Simulation summary

Formula  Symmetry  Functional  Result
Ba2Sr2Zn4Si3Ge  I4mm  r2SCAN+SOC  cell volume (24 atoms) 592.2 Å³; volume per atom 24.68 Å³
ordered W0.75Mo0.25S2  P-6m2  PBE+D3(BJ)  cell volume 208.5 Å³; number of atoms in the cell 12; volume per atom 17.37 Å³
chalcopyrite CuAlSe2  I-42d  r2SCAN+D3(BJ)-ATM  cell volume 341.7 Å³; number of formula units Z 4
In3GaSb3As  Amm2  PET-OMAD-S (machine-learned potential)  cell volume 504.6 Å³; number of formula units Z 2
rhombohedral BiFeO3  R3c  PBE  cell volume (hexagonal axes, 30 atoms) 383.2 Å³; volume per atom 12.77 Å³
BaSrCu12O8  P3121  r2SCAN+U  cell volume 1015 Å³; number of formula units Z 3; volume per atom 15.38 Å³
MgMo2Pt3  P4/mmm  r2SCAN+SOC  cell volume (Z = 1) 91.39 Å³
Si2MoWO10  P-1  B1WC  cell volume (14 atoms) 177.2 Å³
Ba6AlSbAs  P-6  PET-OMat-S (machine-learned potential)  cell volume (9 atoms) 379.4 Å³
BaSrNH  R3m  r2SCAN+rVV10  cell volume (hexagonal axes, 12 atoms) 256.4 Å³
Y2Ga3N5  Immm  PET-MAD-S 1.6 (machine-learned potential)  cell volume (20 atoms) 234.2 Å³
ordered PbZr0.5Ti0.5O3  Pmm2  PBE  cell volume (10 atoms) 143.8 Å³; volume per atom 14.38 Å³
Pt7Au  Fm-3m  r2SCAN  cell volume 497.0 Å³; number of atoms in the cell 32
WCuAl  Imma  PBEsol  cell volume 158.7 Å³; number of atoms in the cell 12
CaFe2Mn2O8  C2/m  PBE+U  cell volume 278.7 Å³; number of atoms in the cell 26
ordered Li2Zr0.5Ti0.5N2  Pmm2  HSE06  cell volume 113.3 Å³; number of atoms in the cell 10
TiGa2  P6/mmm  PBE  cell volume (3 atoms) 48.20 Å³
BaS3  Cmcm  PBEsol  cell volume (16 atoms) 461.7 Å³; volume per atom 28.86 Å³
LiCeMgHg  F-43m  r2SCAN  cell volume 376.3 Å³; number of formula units Z 4
LaPtIn  P-62m  r2SCAN  cell volume 216.1 Å³; number of atoms in the cell 9
Tl5Tm2Bi3Te10  C2/m  r2SCAN+rVV10  cell volume (Z = 2) 1390 Å³
HfAu2Al  P63/mmc  vdW-DF2  cell volume (Z = 2) 160.8 Å³
CsRbSc2Br6  P-6m2  r2SCAN+rVV10  cell volume 315.5 Å³; number of formula units Z 1
SnSi2CGe2  I-4m2  HSE06  cell volume (Z = 2) 227.8 Å³; volume per atom 18.98 Å³